First-principles data

formula	symmetry	method	conventional cell volume (Z = 4) [Å³]
CoIr<sub>7</sub>	Fm-3m, no. 225	HISS	439.5